First-principles data

According to PET-OMAD-S (machine-learned potential), VMoN2 (space group P-3m1) (remark: doubtful: the cell's symmetry or starting geometry may have kept it from a lower structure) has a unit cell volume of 36.40 Å³ and a number of formula units Z of 1. At the PET-OMat-S (machine-learned potential) level, Y2ZrAl6 (space group P6/mmm) shows a unit cell volume of 178.8 Å³ and a number of formula units Z of 1. According to MACE-MPA-0 (machine-learned potential), NaLi2Ac3Sb3H3 (space group R3) has a unit cell volume (hexagonal axes) of 783.1 Å³ and a number of atoms in the cell of 36. At the LDA level, 1T-HfS2 (space group P-3m1) shows a unit cell volume of 61.51 Å³ and a number of atoms in the cell of 3. At the PBEsol level, LaFeNb2O7Cl (space group P4/mmm) shows a unit cell volume of 175.3 Å³, a number of formula units Z of 1 and a volume per atom of 14.61 Å³. According to MACE-MPA-0+D3(BJ) (machine-learned potential), MgSnAs2O8 (space group C2/m) has a unit cell volume of 300.5 Å³, a number of formula units Z of 2 and a volume per atom of 12.52 Å³. According to r²SCAN, HfGeO4 (space group P-4m2) has a unit cell volume of 62.82 Å³ and a number of formula units Z of 1. According to r²SCAN+rVV10, FrRaNbSe4 (space group P2_1/m) has a unit cell volume of 506.5 Å³ and a number of atoms in the cell of 14. At the r²SCAN+rVV10 level, NaPu5Br12 (space group C2/m) shows a unit cell volume (Z = 2) of 1215 Å³. According to r²SCAN+D3(BJ), Hf4SnS10 (space group C2/m) has a unit cell volume of 673.3 Å³, a number of atoms in the cell of 30 and a volume per atom of 22.44 Å³. At the r²SCAN+D3(BJ) level, Mo2SSe3 (space group P3m1) shows a unit cell volume of 118.6 Å³, a number of formula units Z of 1 and a volume per atom of 19.77 Å³. According to r²SCAN, PdAuZn (space group I4mm) has a unit cell volume (Z = 2) of 91.18 Å³ and a volume per atom of 15.20 Å³. According to r²SCAN, TaWMo2P4 (space group P3m1) has a unit cell volume (Z = 1) of 118.0 Å³ and a volume per atom of 14.75 Å³. According to MACE-MPA-0 (machine-learned potential), YCu2GeP (space group I4mm) has a unit cell volume of 161.4 Å³, a number of atoms in the cell of 10 and a volume per atom of 16.14 Å³. According to SevenNet-0 (machine-learned potential), Au4In3SbO8 (space group R-3m) has a unit cell volume (hexagonal axes) of 756.9 Å³ and a number of atoms in the cell of 48. At the r²SCAN level, PtNiAl3 (space group P3m1) shows a unit cell volume (Z = 1) of 73.85 Å³.